Q: What does DFT (PBEsol) give for 1T-PdSe<sub>2</sub> (P-3m1) (+2.4% uniaxial strain along [0001], other dimensions held)?
A: The density of states within about 0.2 eV of the Fermi level is 0.410 states/eV per atom, the mean Fermi velocity is 5.626 10⁵ m/s, the energy relative to the unstrained cell is 2.508 meV/atom and the uniaxial stress, positive in tension is 1.756 GPa.

Q: What does r2SCAN with HSE06 band edges give for Nb on Mo's site in Lu2Mo3O12 (Pbcn) (site 8d at 0.14 0.39 0.38)?
A: The unpaired electrons (charge +2) is 1, the unpaired electrons (charge +1) is 0.00, the unpaired electrons (charge 0) is 1 and the unpaired electrons (charge -1) is 0.00.

Q: What does DFT (r2SCAN) give for triclinic AgCl<sub>8</sub>IrLi<sub>2</sub> (P-1)?
A: The calculated band gap with spin-orbit coupling is 0.00 eV.

Q: What does DFT (r2SCAN) give for clinopyroxene O<sub>3</sub>SiZn?
A: The band edge's slope at 300 K (conduction edge at a fixed lattice) is -0.35 meV/K, the band edge's zero point shift (conduction edge at a fixed lattice) is -194 meV and the band edge's shift at 300 K (conduction edge at a fixed lattice) is -252 meV.

Task: estimate the r2SCAN+U result for orthorhombic MnO<sub>5</sub>Se<sub>2</sub> (Pbcn).
Answer: elastic constant (C44) 24.5 GPa, elastic constant (C55) 43.1 GPa and elastic constant (C66) 28.8 GPa

Q: What does r2SCAN+U give for trigonal BaCeCl<sub>6</sub>Na (P-31c)?
A: The electron density of states mass is 30 m_e, the effective density of conduction states at 300 K is 4.1e+21 per cm³, the distance to the next conduction band of its spin is 0.00 eV, the distance to the conduction bottom of the other spin is 0.85 eV, the hole density of states mass is 26 m_e and the effective density of valence states at 300 K is 3.3e+21 per cm³.

Q: What does HSE06 + SOC give for holes in rhombohedral O<sub>4</sub>SiZn<sub>2</sub> (R-3)?
A: The Seebeck coefficient at 600 K (doping 1e+18 per cm³) is 768 μV/K, the Seebeck coefficient at 600 K (doping 1e+19 per cm³) is 569 μV/K, the Seebeck coefficient at 600 K (doping 1e+20 per cm³) is 372 μV/K and the Seebeck coefficient at 600 K (doping 1e+21 per cm³) is 186 μV/K.

Q: What does PET-OMat-S (machine-learned potential) give for orthorhombic Co<sub>2</sub>Fe<sub>5</sub>Ni (Cmm2) (+1% uniaxial strain along [100])?
A: The energy relative to the unstrained cell is 0.232 meV/atom and the uniaxial stress, positive in tension is 0.637 GPa.

Q: What does DFT (r2SCAN) give for orthorhombic CaCu<sub>2</sub>O<sub>4</sub>(001) surface (Pmna) (half a layer of O termination above Cu)?
A: The outer atoms move out from slab middle (O) is -0.23 Å.

Q: What does DFT (r2SCAN) give for the 193Ir Mössbauer spectrum of orthorhombic Ir<sub>2</sub>La<sub>3</sub>Si<sub>3</sub> (Cmcm)?
A: The isomer shift against Ir metal (Ir) is 1.04 mm/s.

Q: What does r2SCAN+rVV10 give for Cs7Fe4Te8 (Cc)?
A: The nearest neighbours (Fe–Te) is 2.49 Å, the nearest neighbours (Fe–Fe) is 2.59 Å and the nearest neighbours (Cs–Te) is 3.69 Å.

Q: What does r2SCAN+rVV10 give for a film of Y<sub>2</sub>BiO<sub>2</sub>(101) on CuBSe<sub>2</sub>(110) (remark: this method failed a lab check: work of separation)?
A: The work of separation is 0.53 J/m².